Crystal, Space group, Case, Theory, Remark, Result
cubic Ru2HfSi, "Fm-3m, #225", -, r²SCAN, -, highest polar LO phonon frequency 310 cm⁻¹
K2La6OsI12, P21/c, -, r2SCAN+rVV10, -, Bader partial charge averaged over K sites 0.87 e; Bader partial charge averaged over La sites 1.58 e; Bader partial charge averaged over Os sites -2.57 e; Bader partial charge averaged over I sites -0.72 e
Ba2AgCuBi2, P-6m2, -, PBEsol, -, softest optical mode frequency at q = 0 (negative if unstable) 37.02 cm⁻¹
Th3MnSi5, P-62c, -, r²SCAN, -, "largest atomic magnetic moment 2.92 Bohr magnetons; magnetisation μ_0M 0.00 T; magnitude of the spin polarisation of the Fermi-level density of states 0.00 %; lowest energy among non-FM spin configurations, referenced to FM -7 meV per magnetic atom"
monoclinic Cs2PbCu2Br6, "C2/m, #12", -, r2SCAN+rVV10, -, per-atom electron population of the occupied Cs(5p) states 6.0; band center ε_5p − E_VBM of occupied Cs states -8.16 eV; per-atom electron population of the occupied Pb(6s) states 2.0; band center ε_6s − E_VBM of occupied Pb states -7.48 eV; per-atom electron population of the occupied Pb(6p) states 1.4; per-atom electron population of the occupied Cu(3d) states 9.8
triclinic TaNbMo8, "P-1, #2", -, r2SCAN+SOC, -, E_f -0.09 eV atom⁻¹
tetragonal NbZn2In, "P4/mmm, #123", -, r²SCAN, "metallic, and in good metals electrons carry most of the heat", Pugh ratio (K/G) 1.63; P-wave velocity V_P 5.19 km s⁻¹; transverse wave speed c_T 3.01 km s⁻¹; mean sound velocity v_m 3.34 km s⁻¹; Debye temperature θ_D 390 K; minimum lattice thermal conductivity 0.96 W m⁻¹ K⁻¹
orthorhombic BaGe6N8, "Imm2, #44", temperature: 300 K, r²SCAN, -, median free path ℓ of the phonons that carry heat 47 nm; median group speed of heat-conducting phonon modes 3.1 km s⁻¹; median τ_ph (heat carriers) 17 ps
Cs3ThU3Se8, R-3m, -, r2SCAN+rVV10, -, Th–Se nearest-neighbor distance 2.93 angstrom; U–Se nearest-neighbor distance 2.95 angstrom; Cs–Se nearest-neighbor distance 3.61 angstrom
monoclinic AgAsOS, "P2_1, #4", -, r²SCAN, -, elastic modulus c46 4.7 GPa
La3Ni8Zn3, Immm, -, r²SCAN, -, PDOS(E_F) of lanthanum 5d orbitals per eV per atom of La 0.65; PDOS(E_F) of lanthanum 4f orbitals per eV per atom of La 0.058; PDOS(E_F) of nickel 3d orbitals per eV per atom of Ni 0.58; PDOS(E_F) of zinc 3d orbitals per eV per atom of Zn 0.012
monoclinic Mn2Sb2O7, "C2/m, #12", -, r2SCAN+U, -, B_0 93 GPa
LaSb5O12 (10-14)/cubic CuI (110) stack, -, -, r2SCAN+rVV10, -, separation work 0.622 J/m^2; closest atomic contact across the interface 1.86 angstrom; interface dipole barrier 1.04 eV
monoclinic PtGe13Si17P, "Pm, #6", -, r²SCAN, -, unscreened plasma frequency 1.09 eV; square root of the mean-square Fermi velocity 3.82 ×10⁵ m/s; ρ_0λ product 187 ×10⁻¹⁶ Ω m²; smallest principal plasma frequency 0.34 eV; maximum plasma energy ħω_p 1.74 eV; ρλ along the most favorable axis 85.2 ×10⁻¹⁶ Ω m²
hexagonal Hf3Pt2NiAl3, "P-62m, #189", "uniaxial strain ∥ [0001]: +2.4%, transverse dimensions constant", HSEsol, -, mean density of states in a window of roughly ±0.2 eV centred on E_F 0.258 states/eV per atom
orthorhombic GaSnSe3, "Cmc2_1, #36", -, r2SCAN+rVV10, -, PDOS(E_F) of gallium 4s orbitals per eV per atom of Ga 0.005; PDOS(E_F) of gallium 4p orbitals per eV per atom of Ga 0.034; PDOS(E_F) of tin 5s orbitals per eV per atom of Sn 0.35; PDOS(E_F) of tin 5p orbitals per eV per atom of Sn 0.062; PDOS(E_F) of selenium 4p orbitals per eV per atom of Se 0.25
triclinic Pr5C2Cl9, "P-1, #2", -, r²SCAN, -, Pugh ratio (K/G) 2.11; P-wave velocity V_P 3.77 km s⁻¹; transverse wave speed c_T 2.03 km s⁻¹; mean sound velocity v_m 2.27 km s⁻¹; Debye temperature θ_D 233 K; minimum lattice thermal conductivity 0.52 W m⁻¹ K⁻¹
rhombohedral Os3RuSe8, "R-3, #148", -, PET-OMAD-S (machine-learned potential), -, B_0 156 GPa
tetragonal Sr2ZrO2S2, "I4/mmm, #139", -, r²SCAN, -, atomic volume 19.4 Å^3/atom
rhombohedral Sc2AsS(10-14) slab, "R-3m, #166", -, r²SCAN, -, surface formation energy 0.66 J/m^2
LaAg2, Imma, "(101) surface, ending in 2 Ag over La", r²SCAN, -, surface formation energy 1.06 J/m^2
monoclinic C24H10N2Na2O18Zn4, "C2/m, #12", -, r2SCAN+rVV10, -, EFG V_zz (Na) 1.20 ×10²¹ V/m²; η_Q(Na) 0.01; absolute value of the nuclear quadrupole coupling constant of sodium 3.02 MHz; frequency of the uppermost Na NQR line 1.51 MHz; EFG V_zz (Zn) -3.47 ×10²¹ V/m²; η_Q(Zn) 0.13
CuFeF5, P-1, -, r2SCAN+U, -, energy above the convex hull 25 meV per atom; mass per unit volume 3.95 g/cm³
triclinic Hf7TiO16, "P1, #1", "point defect V_Ti, at the chemical potential limit most favorable to the defect", r2SCAN with HSE06 band edges, -, "E_f(q = +4, E_F = E_VBM) 3.13 eV; E_f(q = +3, E_F = E_VBM) 2.83 eV; E_f(q = +1, E_F = E_VBM) 4.96 eV; E_f(q = 0, E_F = E_VBM) 6.05 eV; E_f(q = -1, E_F = E_VBM) 7.63 eV; E_f(q = -3, E_F = E_VBM) 11.06 eV"